DFT results

1. Pr3Cu2CmO8 (space group P4mm): r²SCAN shortest Cu–O distance 1.98 angstrom, closest curium–oxygen separation 2.32 angstrom, shortest Pr–O distance 2.35 angstrom
2. La2PdSn3 (space group Pmm2): r²SCAN shortest Pd–Sn distance 2.61 angstrom, NN Sn–Sn separation 2.81 angstrom, shortest La–Pd distance 3.30 angstrom, shortest La–Sn distance 3.33 angstrom
3. Zr2Mo4Ga3C3 (space group C2/c): r²SCAN shortest Mo–C distance 2.08 angstrom, shortest Zr–C distance 2.31 angstrom, NN Ga–Ga separation 2.74 angstrom
4. Pb2LiNa3O6 (space group C2/m): r²SCAN shortest Pb–O distance 2.20 angstrom, shortest Li–O distance 2.28 angstrom, shortest Na–O distance 2.37 angstrom
5. La3AlC (space group Pm-3m): r²SCAN shortest La–C distance 2.61 angstrom, shortest La–Al distance 3.69 angstrom
6. Na3Cd2Cl7 (space group Cmc21): r²SCAN shortest Cd–Cl distance 2.57 angstrom, shortest Na–Cl distance 2.73 angstrom
7. IrLi6KO6 (space group R-3m): r²SCAN shortest Li–O distance 1.92 angstrom, shortest Ir–O distance 2.00 angstrom, shortest K–Li distance 2.94 angstrom
8. PbNa2At4 (space group Cmmm): r2SCAN+rVV10 shortest Na–At distance 3.27 angstrom, shortest Pb–At distance 3.32 angstrom
9. ZnRuLa4 (space group C2/c): r²SCAN shortest La–Ru distance 2.57 angstrom, shortest La–Zn distance 3.15 angstrom
10. RbFe3C4O12 (space group C2): r2SCAN+U shortest C–O distance 1.25 angstrom, shortest Fe–O distance 1.96 angstrom, shortest Rb–O distance 2.66 angstrom
11. Hf4MnPd15 (space group P4/mmm): r²SCAN shortest Hf–Pd distance 2.73 angstrom, shortest Mn–Pd distance 2.80 angstrom, NN Pd–Pd separation 2.80 angstrom
12. Ba4S3 (space group R-3m): r2SCAN+rVV10 shortest Ba–S distance 3.13 angstrom